Computed values

crystal; symmetry; functional; remark; net magnetisation per formula unit [Bohr magnetons]
HfTi2Mn8Zn; Cm; r2SCAN; -; 0.00
monoclinic HfGaScO5; No. 6; r2SCAN; -; 0.00
Sr2NdTaO6; P21/c; r2SCAN; 4f moments left out; 0.00
AgMnTlO3; Pnma; PBE+U; another spin order may be lower; 3.0
monoclinic AlBe2SbTe2; No. 9; r2SCAN+rVV10; -; 0.00
Ba2HgPb; Fm-3m; r2SCAN+rVV10; -; 0.00
trigonal Bi2Ba2O5; No. 152; r2SCAN+U; -; 0.00
wolframite-type NiMoO4; P2/c; LDA; not the ground state; 2.00
orthorhombic Ni4Pd5; No. 71; PBEsol; -; 4.50
orthorhombic Al4NiLa; No. 63; PBE; -; 0.00
CuCrTe2; R-3m; HSE06; another spin order may be lower; 3.0
orthorhombic Cr3V13; No. 38; r2SCAN; -; 0.00